Simulation summary

At the DFT-r2SCAN level, Ba3YIn2O6 (space group P-3m1) shows a volume of 19 Å^3/atom.
At the HSE06+D3 level, Al4Te4BrClI2 (space group P1) shows a theoretical band gap of 2.7 eV.
At the DFT-PBEsol level, HfVSi4C6 (space group Cm) shows an electronic DOS in a window of about ±0.4 eV centered on the Fermi energy of 0.282 states/eV per atom, a near-E_F spin polarization of 47.84 % and a largest local magnetic moment (spin contribution) of 0.711 μB.
According to DFT-r2SCAN, Pd9In2Sn intermetallic (space group P4/mmm) has an interband ε_2 at 3 eV of 11 and an interband ε_2 at 5 eV of 5.1.
According to DFT-r2SCAN, Y2CuGa3 intermetallic (space group P3m1) has a bare conduction-electron plasma energy E_p of 2.51 eV, a lowest bare plasma energy over all polarisations of 1.40 eV, an energy of the lowest-lying plasmon of 13.85 eV, a solar energy absorption of an opaque layer of 45 %, a daylight transmission at 10 nm thickness of 18 % and a width of the energy range where the principal components of Re ε differ in sign of 0.07 eV.
At the vdW-DF3-opt2 level, La2AsI2 (space group P-3m1) shows an energy per unit area required to peel a layer from the bulk of 14.45 meV/Å².
According to DFT-r2SCAN, titanium tantalum aluminum carbide (Ti3TaAl2C2) (space group P3m1) has an interband ε_2 at 3 eV of 17 and an interband ε_2 at 5 eV of 13.
At the r2SCAN shifted to the HSE06 gap level, lutetium neptunium oxide (LuNpO4) (space group R-3m) shows a refractive index extrapolated to infinite wavelength of 2.27, an electronic dielectric constant of 5.13, a RI at 589 nm of 2.37, a birefringence in the long-wavelength limit of 0.096, a Δn(589 nm) of 0.077 and a photon energy at which the direct absorption coefficient reaches 1 μm⁻¹ of 2.77 eV.